First-principles data

ordered W<sub>0.5</sub>Mo<sub>0.5</sub>C (Imm2, No. 44); DFT (PBEsol); room-temperature resistivity 9 μΩ cm